Calculated properties

zirconium molybdenum nitride (Zr$_{3}$MoN$_{4}$) (#187) / DFT (PBEsol) / basal-plane ρ$_{e}$-ph at 300 K 128.4 uOhm cm / phonon contribution to the c-axis resistivity at 300 K 91.44 uOhm cm / electron-phonon coupling constant λ 1.610 / electron MFP at 300 K 1.779 nm
tin antimonide (SnSb$_{2}$) (#164) / DFT (PBEsol) / mass per unit volume 7.08 g/cm^3 / electronic density of states at the Fermi level N(E$_{F}$) 0.54 per eV per atom
MgIrSn intermetallic (#216), (111)-oriented surface / r2SCAN meta-GGA / ΔE‡_diss from H$_{2}$O(g) (r²SCAN) 0.00 eV / dissociation barrier of adsorbed H$_{2}$O (r2SCAN) 0.27 eV / r2SCAN transition-state energy for H$_{2}$O dissociation -0.55 eV / r²SCAN adsorption energy E$_{ads}$ of molecularly adsorbed H$_{2}$O -0.82 eV / r2SCAN dissociative adsorption energy of H$_{2}$O (adjacent fragments) -1.47 eV
LuBiO3 (P4/nmm) / r2SCANh / calculated direct gap E$_{g}$^dir 1.28 eV / mass per unit volume 9.25 g/cm^3